Simulation summary

When SrMn3Ge2 [P6_3/mmc, No. 194] is calculated with r2SCAN meta-GGA, the states at the Fermi level is 0.34 per eV per atom.
We ran rev-vdW-DF2 on Hg3S2O7 [P1] and found that its calculated band gap is 2.37 eV.
We ran r2SCAN meta-GGA on MgZrPd2Bi2 [I-42d, No. 122] and found that its states at the Fermi level per eV per atom of its element (Zr 4d) is 0.035, its states at the Fermi level per eV per atom of its element (Pd 4d) is 0.002, its states at the Fermi level per eV per atom of its element (Bi 6s) is 0.003 and its states at the Fermi level per eV per atom of its element (Bi 6p) is 0.003.
We ran r2SCAN meta-GGA on Pd3Au12Zn [P4/mmm, No. 123] and found that its resistivity times mean free path along worst axis is 11.2 ×10⁻¹⁶ Ω m².
We ran r2SCAN meta-GGA on Th7Ru3 [P63mc] and found that its reflectance (450 nm) is 60 %, its reflectance (550 nm) is 65 %, its reflectance (633 nm) is 67 % and its reflectance (650 nm) is 68 %.
When Ba4CeMn3O12 [R-3m] is calculated with r2SCAN+U, the density is 6.19 g/cm³ and the energy above competing phases is -9 meV/atom.
When La3InSn3 [C2/m, No. 12] is calculated with HSE06 hybrid DFT, the calculated band gap is 0.00 eV.
When In11Sb3O24 [P1] is calculated with HSE06 hybrid DFT, the calculated band gap is 2.65 eV.